First-principles data

According to DFT-PBEsol, Ba3SrTa2O9 [P-3m1] has a volume of the conventional unit cell of 231.3 Å³ and a number of formula units Z of 1.